DFT results

Calculations on monoclinic Nb2Se5 (space group P21/m) with r2SCAN+rVV10 yield an E_f of -0.85 eV per atom.
With r²SCAN, we obtain for tetragonal In4AuY5 (space group P4/mmm) a logarithmic derivative of the magnetic moment with respect to volume of -0.55 and a hydrostatic bulk modulus of 65.6 GPa.
Calculations on tetragonal Ga2Au5Ba2 (space group P4/mmm) with r²SCAN yield a mean net atomic charge of Ba from Bader analysis of 1.38 e, a mean net atomic charge of Au from Bader analysis of -0.72 e and a mean net atomic charge of Ga from Bader analysis of 0.41 e.
With r²SCAN, we obtain for tetragonal Ni4Sr3BaSi4 (space group I4mm) ((100)-plane biaxial strain: +2.25%) (remark: doubtful) a total energy per atom referenced to zero strain of 4.801 meV/atom.
Calculations on orthorhombic Al5Ti (space group Cmmm) with r²SCAN yield a small-sphere absorption in water over the 400–700 nm range of 9.1 μm²/μm³ and a small-sphere absorption in water over the 700–1350 nm range of 3.4 μm²/μm³.
Calculations on a-Se-Sb-As-Ge (27 at.% Sb, 17 at.% As and 12 at.% Ge, balance Se) with r2SCAN+rVV10 (remark: a learned potential made the glass; this method failed its lab check; its conductivities tend to be low) yield an AF thermal conductivity at 100 K of 0.136 W/m·K, an AF thermal conductivity at 150 K of 0.143 W/m·K, an AF thermal conductivity at 200 K of 0.147 W/m·K, an AF thermal conductivity at 250 K of 0.148 W/m·K, an AF thermal conductivity at 400 K of 0.150 W/m·K and an AF thermal conductivity at 500 K of 0.150 W/m·K.
Calculations on cubic Er4Si3 (space group I-43d) (temperature: 300, mass of: Si, mass: 87.5) with Boltzmann equation in the hybrid HSE06, with Si's mass set to 87.5 yield a phonon ⟨Γ/ω⟩ at room temperature (HSE06, BTE, modified mass for one element) of 1.08 %, a wave-like tunneling fraction of κL at room temperature from the HSE06 Boltzmann transport equation with one element's atomic mass altered of 7.13 %, a four-phonon scattering fraction for heat-carrying phonons at room temperature (BTE, HSE06, one element's mass changed) of 4.8 % and a phonon mean free path at 50% cumulative lattice thermal conductivity at room temperature (BTE, HSE06, one element's mass changed) of 26.6 nm.
Calculations on monoclinic Ba2Se3 (space group C2/m) with r2SCAN+rVV10 yield a CBM effective mass of 0.37 m_e.
With r²SCAN, we obtain for CaZn2P2 (space group P-3m1) (at 300 K) a lattice thermal conductivity along the a axis within a single 100 nm grain of 4.6 W/m·K, a lattice thermal conductivity along the b axis within a single 100 nm grain of 4.6 W/m·K and a lattice thermal conductivity along the c axis within a single 100 nm grain of 2.6 W/m·K.
Calculations on the Ga0.6875Al0.3125N/AlN heterojunction, (0001) orientation, at the in-plane lattice constant of AlN with HSE06 + spin-orbit coupling (remark: this method failed a lab check: barrier for holes) yield a valence band lineup (Ga0.6875Al0.3125N measured from AlN) of 0.607 eV.
With r2SCAN+U, we obtain for Cs2Cu3SnF12 (space group R-3m) an average QTAIM atomic volume of Cs of 37.9 Å^3, an average QTAIM atomic volume of Cu of 9.1 Å^3, an average QTAIM atomic volume of Sn of 9.3 Å^3 and an average QTAIM atomic volume of F of 15.1 Å^3.
Calculations on monoclinic WO3 (space group P21/c) (+1% biaxial strain in the (010) plane) with PBEsol yield a total energy per atom referenced to zero strain of 1.429 meV/atom and an average in-plane stress (tensile positive) of 1.612 GPa.
Calculations on orthorhombic Ir2YLaGe4 (space group Immm) with r²SCAN yield a small-sphere absorption in water over the 400–700 nm range of 12 μm²/μm³ and a small-sphere absorption in water over the 700–1350 nm range of 7.2 μm²/μm³.
With r²SCAN, we obtain for stannite Cu2HgGeS4 (space group I-42m) a hole Fröhlich coupling constant of 0.62 and a Frohlich parameter (electron) of 0.23.
Calculations on orthorhombic Sn3InCa2 (space group Cmmm) with r²SCAN yield an orbital-resolved DOS at EF for Ca 3d (eV⁻¹ per Ca atom) of 0.31, an orbital-resolved DOS at EF for In 5s (eV⁻¹ per In atom) of 0.13, an orbital-resolved DOS at EF for In 5p (eV⁻¹ per In atom) of 0.28, an orbital-resolved DOS at EF for Sn 5s (eV⁻¹ per Sn atom) of 0.065 and an orbital-resolved DOS at EF for Sn 5p (eV⁻¹ per Sn atom) of 0.42.
With r²SCAN, we obtain for double perovskite WMgLaNaO6 (space group C2/m) an energy above the convex hull of 0.0 meV/atom, a cohesive energy Ec of 6.08 eV per atom, a density of 6.44 g cm⁻³ and a formation enthalpy with spin-orbit coupling of -2.904 eV per atom.
In experiments on Mg3Sb2 (P-3m1), the band gap is 0.82 eV (hexagonal). With r2SCAN+rVV10, we obtain for α-Mg3Sb2 a theoretical energy gap of 0.56 eV.
With r²SCAN, we obtain for Cr3Ga on top of Ge(111) an interfacial energy γ of 1.60 J m⁻².
With r2SCAN+rVV10, we obtain for orthorhombic AuRbPo (space group Pmma) a theoretical energy gap of 0.98 eV.
Calculations on a-S-Te-Ge (8 at.% Te and 7 at.% Ge, balance S) with r2SCAN with HSE06's shift (remark: a learned potential made the glass) yield a refractive index (1550 nm) of 2.202.
With HSE06, we obtain for the (010) surface of Pb5CdS6 (space group C2/m) (18.5 Å film) a theoretical energy gap of 1.19 eV.
Calculations on triclinic C16H15FN4O (space group P-1) with r2SCAN+rVV10 yield a Vzz at the O nucleus of -14.6 ×10²¹ V/m², an EFG asymmetry (O) of 0.25, an O quadrupolar coupling magnitude of 9.03 MHz, a highest ν_NQR(O) of 2.68 MHz, a Vzz at the F nucleus of 27.4 ×10²¹ V/m² and an EFG asymmetry (F) of 0.14.
Calculations on hexagonal Al3Y5La (space group P-62m) with r²SCAN yield an E_f of -0.31 eV per atom.
With r2SCAN + spin-orbit coupling, we obtain for holes in rhombohedral AlY3O6 (space group R-3) a thermoelectric power at 900 K and a carrier density of 1e+18 cm⁻³ of 816 uV/K, a thermoelectric power at 900 K and a carrier density of 1e+19 cm⁻³ of 618 uV/K, a thermoelectric power at 900 K and a carrier density of 1e+20 cm⁻³ of 420 uV/K and a thermoelectric power at 900 K and a carrier density of 1e+21 cm⁻³ of 224 uV/K.
With r2SCAN+rVV10, we obtain for orthorhombic ULiCsTe3 (space group Cmcm) a 300 K effective density of valence-band states NV of 1.8e+19 cm^-3, a separation of the two highest valence bands in the VBM spin channel of 0.05 eV and a depth of the opposite-spin valence-band top below the VBM of 0.65 eV.
In the lab, SnBaO3 (Pm-3m) shows a density of 7.24 g/cm³ (cubic, 298 K). Calculations on perovskite SnBaO3 with r²SCAN yield an energy above the convex hull of 0.0 meV/atom, a cohesive energy Ec of 5.23 eV per atom, a density of 7.16 g cm⁻³ and a formation enthalpy with spin-orbit coupling of -2.458 eV per atom.
Calculations on orthorhombic V8Ta3TiB8C4 (space group Cmmm) with PBEsol yield a V/N of 9.6 A^3/atom.
Calculations on monoclinic C12H8MnN4S2 (space group C2/c) with r2SCAN+rVV10 yield an energy above the convex hull of 216 meV/atom, a cohesive energy Ec of 5.21 eV per atom and a density of 1.73 g cm⁻³.
Calculations on monoclinic PbGeS3 (space group P21/c) with r2SCAN+rVV10 shifted to the HSE06 gap yield a photon energy at which the direct absorption coefficient reaches 1 μm⁻¹ of 3.00 eV, a theoretical energy difference ΔE (absorption onset minus band gap) of 0.30 eV, a photon energy at which the direct absorption coefficient reaches 10 μm⁻¹ of 3.48 eV, an α at 589 nm (direct transitions only) of 0.00 per μm and a limiting efficiency of a 0.5-micrometre-thick solar cell based on the direct absorption spectrum of 4.5 %.
With HSE06, we obtain for cubic TaAlPb2O6 (space group Fm-3m) (at 1.5 gigapascals) a theoretical min. direct gap of 3.772 eV.
Calculations on cubic BaK6Br8 (space group Fm-3m) with r2SCAN+rVV10 yield a stiffness matrix element C11 of 33.0 GPa, a stiffness matrix element C12 of 4.1 GPa and a stiffness matrix element C44 of 4.7 GPa.
Calculations on tetragonal CrGaTeO6 (space group P42nm) (temp. 600 K) with r2SCAN+U yield a 100 × F_cubic/F_harmonic at classical thermal displacements of 17, a percent of heat-carrying phonon scattering due to four-phonon processes of 6 and a coherences' conductivity κC as a percentage of total lattice thermal conductivity of 5.